When Ag2BeGeS4 [#82] (+1.12% shear deformation between [110] and [001]) is calculated with DFT (PBEsol) (remark: without LO-TO splitting), the maximum zone-center phonon frequency (no LO-TO splitting) is 527 cm⁻¹.
We ran DFT (PBEsol) on NbTiCN [#51] and found that its lowest Γ-point phonon frequency excluding acoustic modes (imaginary reported as negative) is 188.1 cm⁻¹, its electron-phonon coupling constant λ is 0.422 and its electron mean free path at 300 K is 6.783 nm.
When Al3GaZr3 [#12] is calculated with DFT (r2SCAN), the number of interstitial electrons per formula unit is 0.11.
We ran DFT (r2SCAN) on V_O× in β-gallium oxide (4i site at (0.5, 0, 0.76), O-rich conditions) and found that its unrelaxed formation energy E_f is 5.09 eV and its ΔM_net is 0.0 Bohr magnetons.
We ran HSEsol on AgSrF4 [#140] and found that its calculated band-gap energy is 0.00 eV.
When CuAlTe2 (copper aluminum ditelluride) [#31] is calculated with SG4, the elastic-constant Debye temperature T_D is 226.7 K. Measurements on CuAlTe2 (chalcopyrite, I-42d) find a Debye temperature of 303 K.
When holes in Ge2TeSe [Pmc21] is calculated with HSE06 with spin–orbit coupling, the peak τ-scaled power factor σS²/τ at 300 K is 23 ×10¹⁰ W/(m K² s), the peak τ-scaled power factor σS²/τ at 600 K is 68 ×10¹⁰ W/(m K² s) and the peak τ-scaled power factor σS²/τ at 900 K is 110 ×10¹⁰ W/(m K² s).
We ran hybrid DFT (HSE06) on Ga2Zn3Se6 [#5] and found that its calculated band-gap energy is 2.13 eV.
We ran DFT (r2SCAN) on CuK2P [#63] and found that its crystallographic density D_x is 2.76 g/cm^3, its formation energy with respect to competing phases is -28 meV/atom and its energy of cohesion is 2.68 eV per atom.
We ran r2SCAN+rVV10 on the (0001) In2Ni2Sc surface [#164] (non-spin-polarized) and found that its surface energy per unit area is 1.39 J m-2.
When Mg4Ba [#139] is calculated with DFT (r2SCAN), the interband part of Im ε(ω) at a photon energy of 3 eV is 5.3 and the interband part of Im ε(ω) at a photon energy of 5 eV is 1.7.
When Ge2P2Se6 [#7] is calculated with r2SCAN+rVV10 shifted to the HSE06 gap, the 589 nm refractive index for polarization 16° off the c-axis is 3.18, the n_b(589 nm) is 3.31 and the refractive index at 589 nm for light polarized at 18° to a is 3.42.
We ran DFT (r2SCAN) on the (101) ZnMgSrGe2 surface [#119] (top layer Mg, then Ge) and found that its work function is 3.67 eV.
We ran DFT (r2SCAN) on In6Ni5La7Ge3 [#174] and found that its 5s orbital population per In atom (occupied states) is 1.1, its centroid of the occupied In 5s PDOS (E_F = 0) is -5.56 eV, its 5p orbital population per In atom (occupied states) is 2.1, its centroid of the occupied In 5p PDOS (E_F = 0) is -2.21 eV, its 4s orbital population per Ge atom (occupied states) is 1.3 and its centroid of the occupied Ge 4s PDOS (E_F = 0) is -8.43 eV.
When MgCa2O3 [#164] is calculated with DFT-LDA, the lowest Γ-point phonon frequency excluding acoustic modes (imaginary reported as negative) is 172.1 cm⁻¹, the mean electronic dielectric constant ε_∞ is 3.751, the isotropically averaged refractive index n(λ → ∞) is 1.937 and the birefringence (n_e − n_o) is -0.004.
When VNbCaO6 [#163] is calculated with DFT (r2SCAN), the ΔE(VB1–VB2) is 0.00 eV.